Calculated properties

According to DFT-r2SCAN, Fe3N (C2221, orthorhombic) has a d_NN(Fe–N) of 1.92 Å. At the DFT-r2SCAN level, Cs3HfF7 (Cm, monoclinic) shows a d_NN(Hf–F) of 2.03 Å and a d_NN(Cs–F) of 2.86 Å. At the r2SCAN+U level, CeZrMoO6 (P42nm, tetragonal) shows a d_NN(Mo–O) of 2.02 Å, a d_NN(Zr–O) of 2.08 Å and a d_NN(Ce–O) of 2.20 Å. At the DFT-r2SCAN level, RhPt4Cu4 (I4/mmm, tetragonal) shows a shortest Cu–Cu bond length of 2.57 Å, a shortest Pt–Pt bond length of 2.66 Å and a d_NN(Rh–Pt) of 2.70 Å.